Simulation summary

According to HSE06, the magnesium zirconium nitride MgZrN₂ (space group P3m1) has a cell volume V (Z = 1) of 50.36 Å³.
At the PBEsol level, TiCoBiLa₂N₃ (space group P4/nmm) shows a cell volume V (16 atoms) of 262.9 Å³ and a volume per atom of 16.43 Å³.
At the r2SCAN level, Sc2TiPt3 (space group Immm) shows a cell volume V (12 atoms) of 211.0 Å³ and a volume per atom of 17.58 Å³.
According to r2SCAN, Sc16Pt7Ge8 (space group P1) has a cell volume V of 609.8 Å³, a number of formula units Z of 1 and a volume per atom of 19.67 Å³.
At the PBEsol level, Ba2Pb2Ta3NbO12 (space group I4mm) shows a cell volume V of 534.7 Å³ and a number of formula units Z of 2.
According to PBEsol, Zr4PtZn (space group C2/m) has a cell volume V (Z = 2) of 234.7 Å³.
According to LDA, InB₃Sb₄ (space group R3m) has a cell volume V (hexagonal axes, 24 atoms) of 502.2 Å³ and a volume per atom of 20.93 Å³.
At the r2SCAN+rVV10 level, Ba₅P₂O₂ (space group Fmmm) shows a cell volume V of 2228 Å³ and a number of atoms in the cell of 72.
According to PET-MAD-S 1.6 (machine-learned potential), ordered In₀.₆Ga₀.₄P₀.₆Sb₀.₁As₀.₃ (space group Pm) has a cell volume V (20 atoms) of 503.3 Å³.
At the r2SCAN level, NaReF6 (space group Fm-3m) shows a cell volume V (32 atoms) of 576.6 Å³.
At the LAK level, ordered KSn₀.₅Ge₀.₅Cl₃ (space group Pm) shows a cell volume V of 298.0 Å³ and a number of atoms in the cell of 10.
At the PET-MAD-S 1.6 (machine-learned potential) level, Ag₂SrSbAs (space group P4/nmm) shows a cell volume V of 242.5 Å³ and a number of formula units Z of 2.
At the PBE level, the manganese hafnium tantalum oxide MnHfTaO₆ (space group P4₂nm) shows a cell volume V of 214.2 Å³, a number of atoms in the cell of 18 and a volume per atom of 11.90 Å³.
According to r2SCAN+U, the sodium plutonium oxide Na₂Pu₂O₇ (space group P2₁/m) has a cell volume V (Z = 2) of 312.0 Å³.
According to PET-OMAD-S (machine-learned potential), W2ReO9 (space group P-3m1) has a cell volume V (Z = 1) of 163.0 Å³.
According to PBE0, SrAlGeO₆B (space group P3̄) has a cell volume V (20 atoms) of 229.0 Å³.